Simulation summary

When Ag<sub>2</sub>GeMgTe<sub>4</sub> in Pc is calculated with r2SCAN+rVV10, the unit-cell volume (Z = 2) is 502.1 Å³ and the volume per atom is 31.38 Å³.

When AgLiLu<sub>2</sub>Mg<sub>8</sub>S<sub>12</sub> in C2 is calculated with DFT (r2SCAN), the unit cell volume is 882.2 Å³ and the number of formula units Z is 2.

When N<sub>2</sub>NbTa in Pc is calculated with DFT-PBE, the volume of the unit cell is 87.52 Å³, the number of atoms in the cell is 8 and the volume per atom is 10.94 Å³.

We ran r2SCAN+rVV10 on As<sub>2</sub>Te<sub>5</sub> in C2/m and found that its cell volume V is 435.8 Å³ and its number of atoms in the cell is 14.

We ran r2SCAN+U+rVV10 on Pb2TiO3 in Pm and found that its cell volume is 397.7 Å³, its number of formula units Z is 4 and its volume per atom is 16.57 Å³.

When BaO<sub>6</sub>SrTiZr in F-43m is calculated with DFT-PBEsol, the cell volume is 534.1 Å³, the number of atoms in the cell is 40 and the volume per atom is 13.35 Å³.

When HfWMoC$_{2}$ in R3m is calculated with DFT (r2SCAN), the cell volume V (hexagonal axes, 15 atoms) is 189.6 Å³.

We ran rVV10 on S<sub>4</sub>TeZr in C2/m and found that its volume of the unit cell (Z = 2) is 290.7 Å³ and its volume per atom is 24.23 Å³.